Calculated properties

formula, space group, system, method, defect formation enthalpy with the Fermi energy at midgap [eV]
Al4CO4, Cmc21, "C on O's site, site 4a at 0 0.2 0.84, in the growth that favours it most", r²SCAN with HSE06 band edges, 3.84
zinc blende InAs, F-43m, "Be incorporated on the In sublattice, optimal growth conditions for forming the defect", r²SCAN+rVV10 with HSE06 band edges, 0.57